First-principles data

## MnCd4S5 (space group R3m, no. 160)
r²SCAN+rVV10 results
unit cell volume (hexagonal axes, 30 atoms): 727.8 Å³

## Al3Ni2Ru (space group P4/mmm, no. 123)
PET-OMat-S (machine-learned potential) results
unit cell volume (6 atoms): 75.59 Å³

## AgAsO3 (space group R-3c, no. 167)
DFT-PBEsol results
unit cell volume (hexagonal axes, 30 atoms): 432.3 Å³

## SnGe5Se12 (space group C2)
DFT-PBEsol results
unit cell volume (Z = 2): 1060 Å³
volume per atom: 29.44 Å³

## Sn2OS (space group P-4m2, no. 115)
DFT (LDA) results
unit cell volume: 82.72 Å³
number of atoms in the cell: 4

## ordered InP0.75Sb0.25 (space group I-42m, no. 121)
DFT (LDA) results
unit cell volume: 425.1 Å³
number of atoms in the cell: 16

## In2Sc2Sb3F3 (space group C2, no. 5)
PET-MAD-S 1.6+D3(BJ) (machine-learned potential) results
unit cell volume (Z = 2): 497.9 Å³
volume per atom: 24.89 Å³

## Ga5RuSc (space group P4/mmm, no. 123)
PET-OMat-S (machine-learned potential) results
unit cell volume: 122.0 Å³
number of atoms in the cell: 7
volume per atom: 17.43 Å³

## 15R-zinc sulfide (space group R3m, no. 160)
DFT-PBEsol results
unit cell volume (hexagonal axes, Z = 15): 575.6 Å³

## Al2In3N3Sb2 (space group Imm2, no. 44)
DFT-PBEsol results
unit cell volume (Z = 2): 389.0 Å³

## ZnCa4O5 (space group I4, no. 79)
DFT-PBEsol results
unit cell volume: 256.5 Å³
number of atoms in the cell: 20

## Ga2Zn3Ag2 (space group C2/m, no. 12)
DFT (r2SCAN) results
unit cell volume (14 atoms): 225.9 Å³

## tetradymite (Bi2Te2S)
r²SCAN+rVV10 results
unit cell volume (hexagonal axes): 477.5 Å³
number of atoms in the cell: 15
volume per atom: 31.83 Å³

## BaBe2P2O8 (space group P-3m1, no. 164)
DFT (r2SCAN) results
unit cell volume: 164.8 Å³
number of atoms in the cell: 13
volume per atom: 12.68 Å³

## CdHgSi2P4 (space group I-4, no. 82)
r²SCAN+rVV10 results
unit cell volume: 335.8 Å³
number of formula units Z: 2

## GaSc3N (space group Pm-3m, no. 221)
DFT-PBEsol results
unit cell volume: 81.49 Å³
number of formula units Z: 1
volume per atom: 16.30 Å³

## V3Si2O8 (space group Cmce, no. 64)
r²SCAN+U+rVV10 results
unit cell volume: 521.0 Å³
number of atoms in the cell: 52

## NiKO3 (space group P6_3/mmc, no. 194)
DFT (r2SCAN) results
unit cell volume (Z = 2): 136.8 Å³
volume per atom: 13.68 Å³

## chalcopyrite silver gallium sulfide
DFT-PBEsol results
unit cell volume (Z = 4): 335.3 Å³
volume per atom: 20.96 Å³

## In3Au4Sb (space group Cmmm, no. 65)
DFT (r2SCAN) results
unit cell volume (Z = 2): 365.5 Å³

## wurtzite HgTe (space group P63mc)
PET-MAD-S 1.6+D3(BJ) (machine-learned potential) results
unit cell volume: 139.7 Å³
number of formula units Z: 2

## MgNiSc (space group P-62m, no. 189)
DFT-PBEsol results
unit cell volume (Z = 3): 154.2 Å³

## AlP (aluminum phosphide) (space group P4_2/mnm, no. 136)
SevenNet-0 (machine-learned potential) results
unit cell volume (8 atoms): 170.3 Å³

## Cu3TlSe2 (space group C2/m, no. 12)
r²SCAN+rVV10 results
unit cell volume: 459.8 Å³
number of formula units Z: 4
volume per atom: 19.16 Å³